Computed values

Q: What does HSE give for K2NdYS4 (P2/m) (remark: 4f levels left out)?
A: The calculated minimum vertical gap between the valence and conduction bands is 3.16 eV.

Q: What does HSE give for ordered AgGa$_{0.5}$Al$_{0.5}$O$_2$ (P$\bar{3}$m1)?
A: The calculated minimum vertical gap between the valence and conduction bands is 3.79 eV and the calculated band gap with SOC is 2.41 eV.